DFT results

Within SevenNet-0 (machine-learned potential), L1₁-ordered CuPt (uniaxial [0001] strain of +3%) (remark: without LO-TO splitting) is found to have a highest zone-center phonon frequency of 211 cm-1. Within r2SCAN+rVV10, PbZrF8 (Pc) is found to have a volume of 12.1 Å³/atom. Within r2SCAN, an upper bound, Na2Ca2Br3Cl3 (R3) is found to have a depth of the polar well of 36.2 meV per atom and a barrier to reversing the polarisation of 36.2 meV per atom. orthorhombic GeTe₄Y (Cmcm, No. 63) was studied in r2SCAN+D4, where its volume equals 32.1 Å³/atom.